DFT results

Task: estimate the r2SCAN result for trigonal Au1 In1 Pd1 Sb1 [P3m1].
Answer: wavenumber of the lowest-lying optical phonon at the Brillouin zone centre (negative if imaginary) 71.05 cm-1

Task: estimate the r2SCAN result for MgHg2TeO6 [C2/m].
Answer: mean atomic volume 12 Å³ per atom